First-principles data

At the r²SCAN+rVV10 level, hexagonal KAuTe (space group P63/mmc) shows a width of the hyperbolic range of photon energy of 0.00 eV, a chroma C* of 3, a lightness L* of 56, a redness a* of 1, a yellowness b* of -3 and a share of sunlight that a flat surface absorbs of 74 %.
According to r²SCAN+rVV10, hexagonal CsNbPo3 (space group P63/mmc) has a width of the hyperbolic range of photon energy of 0.00 eV, a chroma C* of 12, a lightness L* of 57, a redness a* of 4, a yellowness b* of -11 and a least plasma energy over polarisations of 1.38 eV.
According to DFT (r2SCAN), hexagonal VWP2 (space group P63/mmc) has a width of the hyperbolic range of photon energy of 0.00 eV, a chroma C* of 6, a lightness L* of 74, a redness a* of 0.00, a yellowness b* of 6 and a least plasma energy over polarisations of 3.70 eV.
At the DFT (r2SCAN) level, trigonal KAs8 (space group P-3m1) shows a width of the hyperbolic range of photon energy of 0.15 eV, a chroma C* of 6, a lightness L* of 78, a redness a* of 3, a yellowness b* of 5 and a least plasma energy over polarisations of 1.03 eV.
According to r²SCAN+rVV10, trigonal PbBiTe (space group P3m1) has a width of the hyperbolic range of photon energy of 0.00 eV, a chroma C* of 3, a lightness L* of 97, a redness a* of 1, a yellowness b* of 3 and a least plasma energy over polarisations of 9.69 eV.
At the DFT (r2SCAN) level, rhombohedral Ti2Al7C (space group R-3m) shows a width of the hyperbolic range of photon energy of 0.00 eV, a chroma C* of 1, a lightness L* of 92, a redness a* of -1, a yellowness b* of 1 and a least plasma energy over polarisations of 3.69 eV.
At the DFT (r2SCAN) level, ThB6 (space group Pm-3m) shows a width of the hyperbolic range of photon energy of 0.00 eV, a chroma C* of 13, a lightness L* of 61, a redness a* of 13, a yellowness b* of 0.00 and a least plasma energy over polarisations of 6.57 eV.
At the DFT (r2SCAN) level, ScPtSn (space group F-43m) shows a width of the hyperbolic range of photon energy of 0.00 eV, a chroma C* of 12, a lightness L* of 70, a redness a* of -10, a yellowness b* of -6 and a least plasma energy over polarisations of 4.30 eV.